DFT results

compound  space group  functional  remark  result
ZnCl2  I-42d  DFT (PBE)  doubtful  conventional cell volume (Z = 4) 343.7 Å³
pyrite-type SiP$_2$  No. 205  revPBE  -  unit-cell volume (12 atoms) 191.6 Å³; volume per atom 15.97 Å³
Ga$_2$Al$_4$N$_3$As$_3$  No. 156  PET-OMAD-S (machine-learned potential)  -  unit cell volume (Z = 1) 193.8 Å³
ordered Mg$_{0.25}$Hg$_{0.75}$O  No. 115  r2SCAN meta-GGA  -  unit cell volume 128.7 Å³; number of atoms in the cell 8
skutterudite CoAs$_3$  -  r²SCAN, at 300 K with vibrations  -  volume of the conventional unit cell 556.2 Å³; number of atoms in the cell 32
TiTaSi$_4$  No. 22  PET-MAD-S 1.6 (machine-learned potential)  -  unit cell volume 338.2 Å³; number of formula units Z 4
W3VO8  Cmmm  DFT (PBE)  doubtful  cell volume (Z = 2) 264.4 Å³; volume per atom 11.02 Å³
CaSiP$_2$  No. 122  r²SCAN+rVV10  -  volume of the unit cell (16 atoms) 341.6 Å³